## CaCd2P2 (space group P-3m1)
DFT (PBEsol) results
unit cell volume (5 atoms): 108.5 Å³